DFT results

We ran optPBE-vdW on rhombohedral SnTe [R-3m, rhombohedral] ((0001) plane strained biaxially by -0.75%) and found that its lowest optical-branch frequency at the BZ center (negative for an imaginary mode) is 39.96 cm-1.
When triclinic C8H16N2O8S2 [P-1, triclinic] (uniaxial strain ∥ [001]: -1.5%, transverse dimensions constant) is calculated with HSE06+BSE, the lowest direct exciton binding energy is 2.851 eV.
We ran r²SCAN+rVV10 on YAlSe3 [Pm] and found that its effective electron mass in the b direction is 0.28 m₀, its electron effective mass at 13° from the a axis is 2.1 m₀ and its effective mass of electrons at an angle of 13° to the normal of the ab plane is 6.3 m₀.
We ran r²SCAN+D3(BJ)-ATM on substitutional Sn on the As site in trigonal TiBaAs2O8 [P-3, trigonal] (1-in-6 replacement) and found that its total spin moment ms of the cell is 1 μB and its maximum site-projected spin moment is 0.611 μB.
We ran r²SCAN+rVV10 with HSE06 band edges on I4/mmm TiGa3(112) on R-3 ZnPdF6(01-12) (remark: this method failed a lab check: a barrier's change between two metals on one substrate) and found that its Ec − EF at the interface is 0.56 eV and its EF − Ev at the interface is 3.34 eV.
We ran r²SCAN+rVV10 on rhombohedral IrTe6Cl3 [R-3c, rhombohedral] (300 K) and found that its third-order force as a percentage of the second-order force for classical thermal displacements is 17, its four-phonon percentage of the total scattering rate of heat-carrying phonons is 18 and its coherence contribution to lattice thermal conductivity in percent is 10.
When monoclinic C16H16BrNO5 [P21, monoclinic] is calculated with r²SCAN+rVV10, the average volume per atom is 9.5 Å^3/atom.
When rhombohedral InScSSe [R3m, rhombohedral] is calculated with PET-OMat-S (machine-learned potential), the lowest optical-branch frequency at the BZ center (negative for an imaginary mode) is 39.04 cm-1.
Experimentally, unstrained ZnS (phase not stated) has an electronic permittivity of 5.17 and a refractive index of 2.37 (bulk value). We ran r2SCAN on 10H-ZnS ((11-20) plane strained biaxially by -0.75%) and found that its lowest optical-branch frequency at the BZ center (negative for an imaginary mode) is 27.56 cm-1, its ε∞ (isotropic average) is 5.425 and its orientationally averaged refractive index in the long-wavelength limit is 2.329.
We ran r2SCAN on LaNiAl [P-62m] (+1.6% biaxial strain in the (0001) plane) and found that its perpendicular strain ε⊥ along the (0001) normal is -1.717 %.
We ran r²SCAN+rVV10 with HSE06 band edges on tetragonal Ba3In2O6(001) on a cubic SrS(100) substrate, fit 2 and found that its valence band offset of Ba3In2O6 with respect to SrS is -0.657 eV and its conduction band offset of Ba3In2O6 with respect to SrS is -1.96 eV.
When monoclinic TiSnZr2Te8 [C2/m, monoclinic] is calculated with LDA, the calculated bandgap energy is 0.00 eV.
When C22H18O8Zn [C2] is calculated with r²SCAN+rVV10, the heat of formation is -0.40 eV/atom.
We ran r2SCAN on rhombohedral AuAg3Mg4 [R-3m, rhombohedral] and found that its N(EF) is 0.28 per eV per atom.
We ran r²SCAN+rVV10 on tetragonal MoAgCsS4 [I-4, tetragonal] and found that its calculated bandgap energy is 1.66 eV.
We ran r2SCAN on CsY(SeO3)2 [Pa-3] and found that its average electron effective mass is 1.10 m₀.